Computed values

When NiPd5 (P-62m) is calculated with HSE06 hybrid DFT (remark: without LO-TO splitting), the top optical phonon is 198 cm⁻¹.
When InGa₉Sn₂ (P4/mmm) is calculated with r2SCAN meta-GGA, the states at Fermi level with spin-orbit coupling is 0.36 per eV per atom.
When Hf₃Fe₈Sn (R3m) is calculated with r2SCAN meta-GGA, the electrons per atom (filled shells, Sn 5p) is 3.2 and the band centre from the Fermi level (filled shells, Sn 5p) is -3.87 eV.
When the junction between InₓAl₁₋ₓAs (x = 0.6875) and GaSb on InAs(001) is calculated with HSE06+SOC, the electron barrier from the first layer into the second is 0.513 eV, the hole barrier from the first layer into the second is -0.652 eV, the calculated first layer's gap is 0.749 eV and the calculated second layer's gap is 0.610 eV.